DFT results

Compound, Space group, Case, Method, Remark, Result
cubic TiS2, Fd-3m, "+3.38% shear, axes [001] and [110]", PET-MAD-S 1.6 (machine-learned potential), -, strain energy E_s 2.873 meV per atom; τ_shear 1.385 GPa
Si3Ge7, R3m, ε_biax = +1% in the (0001) plane, PET-OMat-S (machine-learned potential), -, strain energy E_s 2.275 meV per atom; direction-averaged in-plane stress σ_ip (positive for tension) 1.567 GPa
MoPt2Se5Te, Cm, +1.5% [010] uniaxial strain, rev-vdW-DF2, -, strain energy E_s 1.512 meV per atom; longitudinal stress in uniaxial tension (+) or compression (−) 1.454 GPa
RbSrCO3F, P-6m2, ε_biax = -1% in the (10-10) plane, r2SCAN+D3(BJ)-ATM, -, strain energy E_s 1.121 meV per atom; direction-averaged in-plane stress σ_ip (positive for tension) -1.118 GPa
AgAlSiS4, I-4, ε_biax = +0.5% in the (001) plane, r2SCAN+D4, -, strain energy E_s 0.126 meV per atom; direction-averaged in-plane stress σ_ip (positive for tension) 0.185 GPa
weberite-type La3TaO7, -, +0.5% [100] uniaxial strain, r²SCAN, -, strain energy E_s 0.212 meV per atom; longitudinal stress in uniaxial tension (+) or compression (−) 0.900 GPa
orthorhombic NiGe, Pnma, +3% uniaxial strain along [010], SOGGA11, doubtful, strain energy E_s 2.275 meV per atom
Sr2SiF8, C2/m, +1% [001] uniaxial strain, r²SCAN, -, strain energy E_s 0.501 meV per atom; longitudinal stress in uniaxial tension (+) or compression (−) 1.128 GPa